Simulation summary

Compound	Space group	Theory	Result
AlTcZr$_{2}$	P4/mmm	r²SCAN	phonon-limited resistivity at 300 K along the best direction in r2SCAN 22.13 μΩ cm
HNbRu$_{3}$	Pm$\bar{3}$m	r²SCAN	phonon-limited resistivity at 300 K along the best direction in r2SCAN 11.40 μΩ cm
AlSiY	Cmcm	r²SCAN	phonon-limited resistivity at 300 K along the best direction in r2SCAN 11.38 μΩ cm; ratio of the highest to the lowest resistivity by direction in r2SCAN 2.61; phonon-limited resistivity at 77 K by Ziman's formula in r2SCAN 1.64 μΩ cm; rise of the phonon-limited resistivity with temperature at 300 K in r2SCAN 0.392 % per K; Drude lifetime of the electrons at 300 K in r2SCAN 16.6 fs; plasma energy in r2SCAN 4.33 eV
LaSn$_{3}$Ti	P6$_{3}$/mmc	r²SCAN	phonon-limited resistivity at 300 K along the best direction in r2SCAN 40.97 μΩ cm; ratio of the highest to the lowest resistivity by direction in r2SCAN 1; phonon-limited resistivity at 77 K by Ziman's formula in r2SCAN 7.11 μΩ cm; rise of the phonon-limited resistivity with temperature at 300 K in r2SCAN 0.36 % per K; Drude lifetime of the electrons at 300 K in r2SCAN 21.0 fs; plasma energy in r2SCAN 2.38 eV